First-principles data

crystal	symmetry	case	method	remark	result	measured
cubic CsMgPO4·6H2O	-	-	r²SCAN	-	energy above hull 0.0 meV/atom; cohesive energy 4.02 eV/atom; density 2.38 g/cm³	CsMgPO4(H2O)6 (phase not stated): density 2.43 g/cm³ (298.55 K)
PbMn(PO4)2	C2/m, #12	-	HSE	-	calculated band gap 3.22 eV	-
TlP5	Pmc21, #26	-	HSE06 with spin–orbit coupling	-	undoped carriers of each sign (900 K) 7.3e+15 per cm³	-
BaY2ZnO5	Pnma, #62	temperature: 600 K	r²SCAN	-	frequency below which heat is carried (50%) 56 cm-1; frequency below which heat is carried (90%) 247 cm-1	-
CaSn2Se3	Immm, #71	-	r2SCAN with spin–orbit coupling	The undoped crystal's own electrons and holes change the coefficient by 10 μV/K or more up to 10¹⁹ per cm³ at 900 K, and the second set's often at heavier doping and lower temperature too. Those values hang on the gap, and on giving electrons and holes the same relaxation time. r2SCAN usually makes a gap too narrow. HSE06 gives these bands a gap of 0.72 eV	undoped carriers of each sign (300 K) 1.1e+14 per cm³; undoped carriers of each sign (600 K) 9.3e+16 per cm³; undoped carriers of each sign (900 K) 1.4e+18 per cm³	-
Au5Ga2Ge2	C2/m, #12	-	r²SCAN	-	mean Bader basin volume (Au) 22.6 Å³; mean Bader basin volume (Ga) 14.3 Å³; mean Bader basin volume (Ge) 17.7 Å³	-
Tl2ThI2Br4	C2/m	-	r2SCAN+rVV10	-	field gradient Vzz (I) 5.23 ×10²¹ V/m²; field gradient's asymmetry (I) 0.34; quadrupole coupling size (I) 87.0 MHz; highest NQR line (I) 25.5 MHz; field gradient Vzz (Br) 2.38 ×10²¹ V/m²; field gradient's asymmetry (Br) 0.57	-
Sb2Se3(100) with a TiB2(10-11) overlayer	-	-	r2SCAN+rVV10	this method failed a lab check: work of separation	work of separation 1.64 J/m²	-
CaYAsS	R3m	-	r²SCAN	-	distance to the next valence band 0.00 eV	-
K6CoS4	P63mc	-	r2SCAN+rVV10	-	mean electron mass 2.10 m_e	-
Pb4SnTe5	Immm	(100) surface, 4.5 Å film	HSE03	-	surface electron affinity 3.45 eV	-
NaMo6Cl13	P-1	(001) surface, ending in Cl over Na and, on the other side, ending in Cl over Cl and Cl	r2SCAN+U+rVV10	-	mean surface energy 0.28 J/m²; empty surface states below conduction bottom 0.26 eV; mean tensile surface stress averaged over directions 0.0 N/m	-
Y3Pt2Ga	P4/mmm, #123	-	r2SCAN+D3(BJ)	-	volume 21.4 Å³/atom	-
Ti6NiTe2	P-62m, #189	-	r²SCAN	-	shear modulus 68.8 GPa; Young's modulus 175 GPa; Poisson ratio 0.27; density 6.39 g/cm³; hydrostatic bulk modulus 128 GPa; universal anisotropy index 0.04	-
GeSb3	R-3m	-	GGA-PBEsol	doubtful	density of states within about 0.4 eV of the Fermi level 0.395 states/eV per atom; energy of mixing from Sb and Ge in the R-3m structure 25.30 meV/atom	-
Cd2Hg2ZnTe5	R3m, #160	-	Stillinger-Weber (force field)	-	lowest optical phonon at the zone centre (negative if imaginary) 23.98 cm⁻¹	-